DFT results

Compound  Symmetry  Functional  Result
beta-Cu2V2O7  C2/c  r²SCAN  volume of the unit cell (Z = 4) 584.8 Å³
HgZnTe2  R3m  MACE-MPA-0 (machine-learned potential)  volume of the unit cell (hexagonal axes) 399.7 Å³; number of formula units Z 3; volume per atom 33.31 Å³
zirconium tantalum germanide ZrTa3Ge2  Fmm2  r²SCAN+SOC  volume of the unit cell 418.2 Å³; number of formula units Z 4
yttrium indium oxide Y4In2O9  Cmc2_1  HSE  volume of the unit cell 854.4 Å³; number of formula units Z 4
strontium tin oxide Sr3SnO4  Amm2  GGA-PBEsol  volume of the unit cell 267.9 Å³; number of atoms in the cell 16; volume per atom 16.74 Å³
BeCdGeSO3  P1  GGA-PBEsol  volume of the unit cell 98.38 Å³; number of formula units Z 1
copper platinum oxide CuPt2O4  I4_1/a  r²SCAN+U  volume of the unit cell 320.0 Å³; number of atoms in the cell 28; volume per atom 11.43 Å³
Au2MoO4(CO2)  P4_2/nnm  r²SCAN+rVV10  volume of the unit cell 443.8 Å³; number of atoms in the cell 20